Computed values

We ran PBE on CuGa<sub>2</sub>O<sub>4</sub> (space group Fd-3m, no. 227) (remark: not the ground state) and found that its volume of the conventional unit cell (56 atoms) is 602.3 Å³ and its volume per atom is 10.76 Å³.
When BaZnAsF (space group P4/nmm, no. 129) is calculated with r2SCAN, the cell volume V (8 atoms) is 171.4 Å³ and the volume per atom is 21.43 Å³.
We ran r2SCAN on MgCd<sub>2</sub>S<sub>2</sub>Se (space group Cm, no. 8) and found that its conventional cell volume is 306.9 Å³ and its number of formula units Z is 2.
We ran r2SCAN+rVV10 on Rb<sub>3</sub>YAc<sub>2</sub>Se<sub>6</sub> (space group C2/m, no. 12) and found that its conventional cell volume (24 atoms) is 815.5 Å³.
We ran r2SCAN on MnCoB8 (space group P2/m) and found that its volume of the unit cell (10 atoms) is 72.00 Å³ and its volume per atom is 7.200 Å³.
When Mn2FeGa3 (space group P4/mmm) is calculated with r2SCAN, the unit-cell volume is 161.2 Å³ and the number of atoms in the cell is 12.
When AgPt<sub>2</sub>AsO<sub>4</sub> (space group Immm, no. 71) is calculated with MACE-MPA-0 (machine-learned potential) (remark: doubtful: it relaxed to a cell whose proportions differ from the given one's by over 8%), the volume of the conventional unit cell is 202.3 Å³ and the number of atoms in the cell is 16.
When ordered Mg<sub>0.125</sub>Cd<sub>0.25</sub>Zn<sub>0.625</sub>O (space group P3m1, no. 156) is calculated with SevenNet-0 (machine-learned potential), the cell volume is 215.1 Å³ and the number of atoms in the cell is 16.